Simulation summary

## Nb3CoNi2Si3 (P3m1)
DFT (r2SCAN) results
cell volume per atom: 15.1 Å3/atom

## monoclinic RbInP2O7 (P21/c, No. 14), at 300 K
DFT (r2SCAN) results
percentage ratio of third-order to harmonic forces under classical thermal sampling: 13